At the GGA-PBE level, ordered GaP0.8As0.2 (Cm) shows a volume of the unit cell of 428.5 Å³, a number of atoms in the cell of 20 and a volume per atom of 21.43 Å³.
According to mBEEF, CsGaCdBr6 (P312) has a volume of the unit cell of 345.1 Å³, a number of formula units Z of 1 and a volume per atom of 38.35 Å³.
At the r²SCAN+rVV10 level, KPb2YBr8 (P2/m) shows a volume of the unit cell (12 atoms) of 429.1 Å³.
At the r²SCAN level, La3TaO7 (Pnma) shows a volume of the unit cell (44 atoms) of 665.3 Å³.